RbK2Br3 (P-3m1)
functional: r²SCAN+rVV10
isochoric heat capacity (50 K): 90.0 J/(mol K)
isochoric heat capacity (100 K): 129.6 J/(mol K)
isochoric heat capacity (200 K): 144.0 J/(mol K)
isochoric heat capacity (298 K): 147.0 J/(mol K)
isochoric heat capacity (600 K): 148.8 J/(mol K)
isochoric heat capacity (1000 K): 149.4 J/(mol K)

BaSr3O4 (Pm-3m)
functional: r2SCAN
isochoric heat capacity (50 K): 48.0 J/(mol K)
isochoric heat capacity (100 K): 112.0 J/(mol K)
isochoric heat capacity (200 K): 165.6 J/(mol K)
isochoric heat capacity (298 K): 182.4 J/(mol K)
isochoric heat capacity (600 K): 195.2 J/(mol K)
isochoric heat capacity (1000 K): 197.6 J/(mol K)